First-principles data

Formula & Symmetry & Case & Functional & Result \\
\hline
ordered HgS$_{0.8}$Se$_{0.2}$ & Cm & - & r2SCAN meta-GGA & lowest zone-centre optic mode frequency (negative when imaginary) 18.38 cm^-1 \\
CuPtBa$_{2}$Sb$_{2}$ & P$\bar{6}$m2 & - & DFT (PBEsol) & lowest zone-centre optic mode frequency (negative when imaginary) 38.85 cm^-1; 300 K lattice-scattering resistivity along c 3923 uOhm cm; conduction-electron mean free path at 300 K 7.609 nm \\
BiSc$_{2}$NaO$_{6}$ & R3 & at 4 GPa & SevenNet-0 (machine-learned potential) & lowest zone-centre optic mode frequency (negative when imaginary) 138.6 cm^-1 \\
InAl3Ga2N6 & Cm & -3% biaxial strain in the (001) plane & r2SCAN meta-GGA & lowest zone-centre optic mode frequency (negative when imaginary) 141.1 cm^-1; average high-frequency dielectric constant 4.929; orientationally averaged refractive index in the long-wavelength limit 2.220 \\
Pt$_{2}$Rh & Immm & - & PET-OMat-S (machine-learned potential) & lowest zone-centre optic mode frequency (negative when imaginary) 96.21 cm^-1 \\
La$_{6}$As$_{2}$PSb$_{3}$ & C2/m & - & r2SCAN meta-GGA & lowest zone-centre optic mode frequency (negative when imaginary) 78.49 cm^-1 \\
NiRuTaSi$_{3}$ & R3m & - & PET-OMat-S (machine-learned potential) & lowest zone-centre optic mode frequency (negative when imaginary) 104.4 cm^-1 \\
In$_{3}$BP$_{4}$ & R3m & at the lattice parameters of Ga$_{3}$BP$_{4}$ & DFT (PBEsol) & lowest zone-centre optic mode frequency (negative when imaginary) -48.49 cm^-1 \\
Hg$_{2}$MgTe$_{3}$ & P3m1 & - & DFT (PBEsol) & lowest zone-centre optic mode frequency (negative when imaginary) 19.90 cm^-1; lattice thermal conductivity at 300 K, averaged over x, y and z 1.710 W/mK; basal-plane (⊥ c) lattice thermal conductivity at T = 300 K 1.908 W/mK; average lattice thermal conductivity of the isotopically pure crystal at 300 K 1.719 W/mK \\
ordered MgSe$_{0.25}$Te$_{0.75}$ & I$\bar{4}$2m & -0.8% biaxial strain parallel to (001) & r2SCAN meta-GGA & lowest zone-centre optic mode frequency (negative when imaginary) 62.07 cm^-1; average high-frequency dielectric constant 4.830; orientationally averaged refractive index in the long-wavelength limit 2.198; birefringence Δn (n$_{e}$ − n$_{o}$) 0.008 \\
ordered In$_{0.4}$Ga$_{0.6}$As$_{0.4}$Sb$_{0.6}$ & R3m & - & PET-OMAD-S (machine-learned potential) & lowest zone-centre optic mode frequency (negative when imaginary) 27.69 cm^-1 \\
La3YO & Pm-3m & at 1.5 GPa & DFT (PBEsol) & lowest zone-centre optic mode frequency (negative when imaginary) 90.59 cm^-1 \\